Simulation summary

Within SevenNet-l3i5 (machine-learned potential), calcium disilicide (I4/mmm, No. 139) is found to have a unit cell volume (6 atoms) of 133.1 Å³ and a volume per atom of 22.18 Å³.
Cu4Tm3Ge4 (Immm, No. 71) was studied in r2SCAN meta-GGA, where its conventional cell volume equals 371.4 Å³ and its number of formula units Z equals 2.
Within r2SCAN meta-GGA, AlNi2Lu2 (Immm, No. 71) is found to have a unit cell volume of 174.9 Å³ and a number of formula units Z of 2.
Pt2B (Pnnm, No. 58) was studied in GGA-PBEsol, where its unit-cell volume (Z = 2) equals 77.22 Å³.
Within mBEEF, Ni2CoAl3 (P3m1) is found to have a conventional cell volume (6 atoms) of 75.88 Å³.
Ir2RhHf3 (P4/mmm, No. 123) was studied in r2SCAN meta-GGA, where its unit cell volume equals 103.9 Å³ and its number of atoms in the cell equals 6.
copper aluminum ditelluride (I-42d, No. 122) was studied in vdW-DF-C09, where its unit-cell volume (Z = 4) equals 444.7 Å³.
Within GGA-PBEsol, NiZrSi4 (P2/c, No. 13) is found to have a unit cell volume (12 atoms) of 172.6 Å³.